DFT results

monoclinic Gd<sub>2</sub>Ca<sub>2</sub>O<sub>5</sub> (C2/m) by PET-OMat, harmonic, on a structure that the potential relaxed and DFT didn't → upper-to-lower edge frequency ratio of the lowest phonon band gap (machine-learning potential, 1 if no gap) 1, MLIP zero-point energy E<sub>ZPE</sub> 50.2 meV per atom, MLIP vibrational entropy S<sub>vib</sub> at 298 K 214.2 J/(mol K)
tetragonal MoRuScO<sub>6</sub> (P-42<sub>1</sub>m) by PET-MAD, harmonic, on a structure that the potential relaxed and DFT didn't → upper-to-lower edge frequency ratio of the lowest phonon band gap (machine-learning potential, 1 if no gap) 1.03, MLIP zero-point energy E<sub>ZPE</sub> 68.8 meV per atom, MLIP vibrational entropy S<sub>vib</sub> at 298 K 154.8 J/(mol K)
LaBiAl2O6 (R3) by a learned potential, harmonic, on a structure that the potential relaxed and DFT didn't → upper-to-lower edge frequency ratio of the lowest phonon band gap (machine-learning potential, 1 if no gap) 1.03, MLIP zero-point energy E<sub>ZPE</sub> 69.6 meV per atom, MLIP vibrational entropy S<sub>vib</sub> at 298 K 187 J/(mol K)
triclinic SnSr<sub>3</sub>BaS<sub>5</sub> (P1) by a learned potential, harmonic, on a structure that the potential relaxed and DFT didn't → upper-to-lower edge frequency ratio of the lowest phonon band gap (machine-learning potential, 1 if no gap) 1, MLIP zero-point energy E<sub>ZPE</sub> 28.2 meV per atom, MLIP vibrational entropy S<sub>vib</sub> at 298 K 363 J/(mol K)
triclinic GeTa<sub>2</sub>Te<sub>6</sub> (P1) by PET-MAD, harmonic, on a structure that the potential relaxed and DFT didn't → upper-to-lower edge frequency ratio of the lowest phonon band gap (machine-learning potential, 1 if no gap) 1, MLIP zero-point energy E<sub>ZPE</sub> 21.3 meV per atom, MLIP vibrational entropy S<sub>vib</sub> at 298 K 387.0 J/(mol K)
SrZn2AsP (Pnma) by PET-MAD, harmonic, on a structure that the potential relaxed and DFT didn't → upper-to-lower edge frequency ratio of the lowest phonon band gap (machine-learning potential, 1 if no gap) 1.03, MLIP zero-point energy E<sub>ZPE</sub> 28.8 meV per atom, MLIP vibrational entropy S<sub>vib</sub> at 298 K 181.0 J/(mol K)
cubic SiS<sub>2</sub> (I-43m) by a learned potential, harmonic, on a structure that the potential relaxed and DFT didn't → upper-to-lower edge frequency ratio of the lowest phonon band gap (machine-learning potential, 1 if no gap) 1.08, MLIP zero-point energy E<sub>ZPE</sub> 58.6 meV per atom, MLIP vibrational entropy S<sub>vib</sub> at 298 K 68.4 J/(mol K) [experimental value: SiS2 (Ibam): standard entropy 80.3 J/(mol K) (298 K)]
La2Si3O9 (P63/m) by a learned potential, harmonic, on a structure that the potential relaxed and DFT didn't → upper-to-lower edge frequency ratio of the lowest phonon band gap (machine-learning potential, 1 if no gap) 1.02, MLIP zero-point energy E<sub>ZPE</sub> 86.6 meV per atom, MLIP vibrational entropy S<sub>vib</sub> at 298 K 246 J/(mol K)